Computed values

Compound; Space group; Functional; Average Bader volume of Mg [Å3]; Average Bader volume of Mn [Å3]; Average Bader volume of Sb [Å3]; Average Bader volume of S [Å3]; Average Bader volume of Br [Å3]
MgMnSb2S4Br2; C2/m, monoclinic; r2SCAN+rVV10; 5.8; 11.7; 21.6; 25.5; 33.7